{"formula": "Rh-Cu-Ga compound RhCuGa₂", "sg": "#119", "xc": "r²SCAN", "volume of the conventional unit cell (Z = 2) [Å³]": 107.5}
{"formula": "BaMnFeP₂ (barium manganese iron phosphide)", "sg": "#119", "xc": "PET-OMat-S (machine-learned potential)", "volume of the conventional unit cell [Å³]": 185.1, "number of formula units Z": 2}
{"formula": "ZrPtS₄ (zirconium platinum sulfide)", "sg": "#10", "xc": "r2SCAN+D3(BJ)", "volume of the conventional unit cell (6 atoms) [Å³]": 123.4}
{"formula": "Ta₃NbPt₄Si₄ (tantalum niobium platinum silicide)", "sg": "#6", "xc": "PBEsol", "volume of the conventional unit cell [Å³]": 179.2, "number of formula units Z": 1}
{"formula": "BaMgAsH", "sg": "P3m1", "xc": "PBEsol", "volume of the conventional unit cell (4 atoms) [Å³]": 85.52}
{"formula": "YZrZn6", "sg": "P-6m2", "xc": "r²SCAN", "volume of the conventional unit cell (8 atoms) [Å³]": 136.3, "volume per atom [Å³]": 17.04}
{"formula": "K-Li-Tl-Bi compound K₂LiTlBi₂", "sg": "#72", "xc": "r²SCAN", "volume of the conventional unit cell (24 atoms) [Å³]": 829.7}
{"formula": "Ti-Mo-Co-Al compound TiMoCoAl", "sg": "#47", "xc": "WC", "volume of the conventional unit cell [Å³]": 54.70, "number of atoms in the cell": 4}
{"formula": "InGaAsBi", "sg": "#8", "xc": "vdW-DF-C09", "volume of the conventional unit cell [Å³]": 487.1, "number of atoms in the cell": 16, "volume per atom [Å³]": 30.44}
{"formula": "V₆O₁₃ (vanadium oxide)", "sg": "#12", "xc": "r2SCAN+U", "volume of the conventional unit cell [Å³]": 434.7, "number of formula units Z": 2, "volume per atom [Å³]": 11.44}
{"formula": "lacunar spinel GaMo₄S₈", "sg": "#216", "xc": "MACE-MPA-0 (machine-learned potential)", "volume of the conventional unit cell (Z = 4) [Å³]": 951.2}
{"formula": "TbNi5Hg", "sg": "R-3m", "xc": "PBE", "volume of the conventional unit cell (hexagonal axes, 42 atoms) [Å³]": 606.1}
{"formula": "ordered Mg₀.₅Zn₀.₅O", "sg": "#156", "xc": "MACE-MPA-0+D3(BJ) (machine-learned potential)", "volume of the conventional unit cell (4 atoms) [Å³]": 47.92}
{"formula": "ordered Cu₃P₁.₅As₀.₅", "sg": "#166", "xc": "PBEsol", "volume of the conventional unit cell (hexagonal axes) [Å³]": 466.1, "number of atoms in the cell": 30, "volume per atom [Å³]": 15.54}
{"formula": "rhombohedral CrCl₃", "xc": "r2SCAN+rVV10", "volume of the conventional unit cell (hexagonal axes) [Å³]": 526.5, "number of formula units Z": 6}
{"formula": "Nb₂LaCaO₃N₃", "sg": "#26", "xc": "HSE06", "volume of the conventional unit cell [Å³]": 261.0, "number of formula units Z": 2}